Task: estimate the r2SCAN result for MgZr3 (space group Cmcm).
Answer: D_calc 5.38 g/cm3, energy above the lowest-energy combination of other phases 114 meV per atom, crystal binding energy relative to isolated atoms 4.59 eV atom⁻¹ and density of states at the Fermi level 1.15 per eV per atom

Q: What does r2SCAN give for amorphous Fe75B18Ta7 (remark: a learned potential made the glass)?
A: The material density is 8.461 g/cm3, the mean coordination number is 12.275, the mean bond length is 2.504 Å and the energy of formation from the elements is 0.040 eV atom⁻¹.

Q: What does r²SCAN+rVV10 give for amorphous As0.28Sb0.32S0.4 (remark: a learned potential made the glass)?
A: The material density is 4.384 g/cm3, the Young modulus is 21.749 GPa, the mean coordination number is 2.647, the mean bond length is 2.518 Å and the energy of formation from the elements is -0.070 eV atom⁻¹.

Q: What does r2SCAN give for CuO5Sm2Y (space group P-6m2)?
A: The D_calc is 6.08 g/cm3.